Simulation summary

PbHgSnS3 (space group P3m1, no. 156) by MACE-MPA-0 (machine-learned potential) -> unit cell volume (6 atoms) 146.4 Å³, volume per atom 24.39 Å³
ScAu (space group Pm-3m, no. 221) by DFT (PBE) -> unit cell volume 39.50 Å³, number of atoms in the cell 2, volume per atom 19.75 Å³
HfNb2Si2C5 (space group R3m, no. 160) by r2SCAN meta-GGA -> unit cell volume (hexagonal axes, 30 atoms) 390.6 Å³
La3WO6Cl3 (space group P63/m, no. 176) by r2SCAN meta-GGA -> unit cell volume (26 atoms) 420.9 Å³
CsBa2SnS4Cl (space group P21/c, no. 14) by LAK -> unit cell volume 1159 Å³, number of atoms in the cell 36
Ba4AlNbO8 (space group Cmmm, no. 65) by r2SCAN meta-GGA -> unit cell volume 428.1 Å³, number of atoms in the cell 28
cubic GaN by DFT (PBE) -> unit cell volume 94.38 Å³, number of atoms in the cell 8
Ga2Sb (space group P63/mmc, no. 194) by PET-OMAD-S (machine-learned potential) -> unit cell volume (Z = 2) 128.2 Å³
Pt2Ag5Au5 (space group Pmmm, no. 47) by r2SCAN meta-GGA -> unit cell volume 203.8 Å³, number of atoms in the cell 12
Li3GaI4 (space group I4/mmm) by DFT (PBEsol) -> unit cell volume (16 atoms) 448.4 Å³
CsPuCO5 (space group P63/mmc, no. 194) by LDA+U -> unit cell volume 247.5 Å³, number of formula units Z 2
Bi2SiTe5 (space group P-1, no. 2) by r2SCAN+rVV10 -> unit cell volume (Z = 4) 1117 Å³, volume per atom 34.91 Å³
NaCeBe2H8 (space group R-3, no. 148) by r2SCAN meta-GGA -> unit cell volume (hexagonal axes) 353.9 Å³, number of formula units Z 3
CdZnTe2 (space group P3m1, no. 156) by B1WC -> unit cell volume 123.1 Å³, number of atoms in the cell 4
orpiment (As2S3) (space group P21/c) by rev-vdW-DF2 -> unit cell volume 460.6 Å³, number of atoms in the cell 20, volume per atom 23.03 Å³
NaSb2F7 (space group C2) by r2SCAN meta-GGA -> unit cell volume 323.4 Å³, number of atoms in the cell 20, volume per atom 16.17 Å³